Simulation summary

* GeInSbSe [P3m1, #156]: r²SCAN+rVV10 unit cell volume 118.7 Å³, number of atoms in the cell 4
* NbBiCs₄I₁₂ [R3̄m, #166]: PET-OMat-S (machine-learned potential) unit cell volume (hexagonal axes, Z = 3) 2719 Å³
* Bi₂O₆S [Pnma, #62]: r²SCAN+rVV10 unit cell volume 459.0 Å³, number of atoms in the cell 36
* La₄C₃ [I4̄3d, #220]: HISS unit cell volume (28 atoms) 614.8 Å³
* Sc₃AsS₂ [Immm, #71]: DFT-r2SCAN unit cell volume (Z = 2) 223.7 Å³
* IrSnAlO₆ [P3̄1c, #163]: DFT-r2SCAN unit cell volume 188.5 Å³, number of atoms in the cell 18
* NiFeLi₂O₄ [I4̄m2, #119]: SevenNet-0 (machine-learned potential) unit cell volume 143.6 Å³, number of formula units Z 2, volume per atom 8.977 Å³
* ScGe₂SbSe₄S [Cm, #8]: DFT-r2SCAN unit cell volume (Z = 2) 456.9 Å³
* VGaSe₃ [Pnma, #62]: DFT-r2SCAN unit cell volume (Z = 4) 485.2 Å³
* CaSrS₂ [I4₁/amd, #141]: DFT-r2SCAN unit cell volume 407.8 Å³, number of formula units Z 4, volume per atom 25.49 Å³
* Y₂LiAsSe₂ [P3̄m1, #164]: DFT-HSE06 unit cell volume (Z = 1) 141.7 Å³
* Al: SevenNet-l3i5 (machine-learned potential) unit cell volume 65.87 Å³, number of atoms in the cell 4